{"formula": "CaPd5", "sg": "P6/mmm", "case": "(21-30) surface", "xc": "r2SCAN meta-GGA", "work function [eV]": 4.1}
{"formula": "Cr₂MnO₆Sn", "sg": "R3", "xc": "HSE06 hybrid DFT", "magnetic moment [μB per atom]": 0.1}
{"formula": "Mo₂SSe₃", "sg": "P3m1", "case": "V_Mo defect, 1b site (1/3, 2/3, 0.49)", "xc": "r2SCAN+rVV10 with HSE06 band edges", "zero phonon line (electron capture at charge 0) [eV]": 0.68, "relaxation energy (electron capture at charge 0) [eV]": 0.10, "mean phonon energy (electron capture at charge 0) [meV]": 19, "lower bound on the Huang Rhys factor (electron capture at charge 0)": 5.2, "classical barrier to nonradiative capture (electron capture at charge 0) [eV]": 0.88, "emission peak if radiative (electron capture at charge 0) [eV]": 0.59}
{"formula": "Mn₆N₂NiPd", "sg": "P4/mmm", "xc": "r2SCAN+SOC", "orbital moments (spins along c, Ni) [μB]": 0.038, "orbital moments (spins along c, Pd) [μB]": 0.020, "orbital moments (spins along a, Ni) [μB]": 0.028, "orbital moments (spins along a, Pd) [μB]": 0.013}
{"formula": "Ge₂Nb₃", "sg": "P4/mbm", "xc": "r2SCAN meta-GGA", "bulk modulus [GPa]": 187}
{"formula": "Sr3LaTi4O12", "sg": "Amm2", "xc": "r2SCAN+U", "volume [Å³ per atom]": 12}
{"formula": "AgCsS₂SeZr", "sg": "P2₁/m", "xc": "r2SCAN+rVV10", "nearest neighbours (Ag–S) [Å]": 2.50, "nearest neighbours (Zr–S) [Å]": 2.60, "nearest neighbours (Zr–Se) [Å]": 2.66, "nearest neighbours (Cs–S) [Å]": 3.44}
{"formula": "La2CoInO6", "sg": "P21/c", "xc": "r2SCAN+U", "electrons per atom (filled shells, La 5d)": 1.1, "band centre from the valence band top (filled shells, La 5d) [eV]": -2.55, "electrons per atom (filled shells, La 4f)": 0.2, "band centre from the valence band top (filled shells, La 4f) [eV]": -1.70, "electrons per atom (filled shells, Co 3d)": 7.1, "band centre from the valence band top (filled shells, Co 3d) [eV]": -1.85}